Simulation summary

rSCAN run on Ca2MgF6 in I4/mmm, No. 139 finished: electron effective mass m* = 0.62 m_0
r2SCAN+rVV10 run on ZnSb2 in P4_32_12, No. 96 finished: electron effective mass m* = 0.48 m_0
r2SCAN+rVV10 run on Li2SrSiTe4 in I-42m, No. 121 finished: electron effective mass m* = 0.34 m_0
SCAN run on CsKNbVN4 in F-43m, No. 216, 1:1 superlattice finished: electron effective mass m* = 0.34 m_0
DFT (r2SCAN) run on Ag2Ga2SeS3 in C2, No. 5 finished: electron effective mass m* = 0.17 m_0
DFT (r2SCAN) run on Ag6HgF8 in R-3, No. 148 finished: electron effective mass m* = 0.44 m_0
r2SCAN+rVV10 run on UCl4F in I4/m, No. 87 finished: electron effective mass m* = 24.00 m_0
r2SCAN+rVV10 run on Fr4TlCl5 in I4, No. 79 finished: electron effective mass m* = 0.99 m_0
DFT (r2SCAN) run on CaScF5 in C2/c, No. 15 finished: electron effective mass m* = 14.00 m_0
DFT-LDA run on InGaSe2 in Pmn2_1, No. 31 finished: electron effective mass m* = 0.15 m_0
GLLB-SC run on MgZn3Se4 in P-43m, No. 215 finished: electron effective mass m* = 0.15 m_0
LAK run on R-diniobium pentoxide, +2% equibiaxial strain in (010) finished: electron effective mass m* = 0.77 m_0; vs observed: Nb2O5 (α): electron mass = 4 m_e (oxygen-deficient, n-type, Seebeck effect)
DFT (r2SCAN) run on Cu2C2N2TeSe in P3m1, No. 156 finished: electron effective mass m* = 0.49 m_0
DFT (r2SCAN) run on barium tin tetrafluoride in Amm2, No. 38 finished: electron effective mass m* = 0.59 m_0
DFT (r2SCAN) run on Tl2TcCl2F4 in C2/m, No. 12 finished: electron effective mass m* = 20.00 m_0
r2SCAN+D3(BJ) run on CIP in Pmmn, No. 59 finished: electron effective mass m* = 0.70 m_0